Simulation summary

Formula; Space group; Theory; Remark; Magnetic moment per formula unit [μB]
ZrTi₃Mn₆Si₂; P3m1, trigonal; r²SCAN; the magnetic order is undecided; 2.37
MoFe₂B₄; Immm, orthorhombic; r²SCAN; other calculations of this phase find no net moment; 2.03
Mo₃SiP₂; P6̄2m, hexagonal; r²SCAN; -; 0.00
Hf₂Zr₃Ir₃N; Cmcm, orthorhombic; r²SCAN; -; 0.00